triclinic Ba17HgCr12S36 in No. 1 by hybrid DFT (HSE06) => conventional cell volume (Z = 1) 1569 Å³, volume per atom 23.77 Å³
TaVAl in Imma by DFT-PBEsol => conventional cell volume 181.5 Å³, number of formula units Z 4
tetragonal FeCo by DFT (r2SCAN) => conventional cell volume 22.85 Å³, number of atoms in the cell 2, volume per atom 11.42 Å³
orthorhombic ScGaSb2 in No. 25 by r²SCAN+rVV10 => conventional cell volume 215.5 Å³, number of atoms in the cell 8
tetragonal dinickel germanide in No. 129 by DFT-PBEsol => conventional cell volume 71.90 Å³, number of formula units Z 2
monoclinic Li5TaO5 in No. 12 by DFT (r2SCAN) => conventional cell volume (Z = 2) 212.7 Å³
CaAg2Al in R-3m by DFT (r2SCAN) => conventional cell volume (hexagonal axes) 265.6 Å³, number of formula units Z 3
D03-ordered Fe3Co by DFT-PBE => conventional cell volume 184.2 Å³, number of atoms in the cell 16
orthorhombic TiCrSi4C6 in No. 25 by hybrid DFT (HSE06) => conventional cell volume (12 atoms) 130.8 Å³
Cr3AlSi5 in C2 by DFT (r2SCAN) => conventional cell volume (Z = 2) 214.6 Å³
La4PdO7 in C2/m by PET-OMAD-S (machine-learned potential) => conventional cell volume 367.5 Å³, number of atoms in the cell 24
orthorhombic Mg2Cd2Se3S in No. 25 by DFT (LDA) => conventional cell volume 161.3 Å³, number of formula units Z 1
tetragonal SrCuF4 in No. 140 by hybrid DFT (HSE06) => conventional cell volume 345.1 Å³, number of formula units Z 4
MgCuLa in P-62m by hybrid DFT (HSE06) => conventional cell volume 228.6 Å³, number of atoms in the cell 9, volume per atom 25.40 Å³
rhombohedral HoBiTe3 in No. 160 by HSE06+D3 => conventional cell volume (hexagonal axes) 476.7 Å³, number of atoms in the cell 15
zinc-blende gallium mononitride by optB88-vdW => conventional cell volume 94.99 Å³, number of formula units Z 4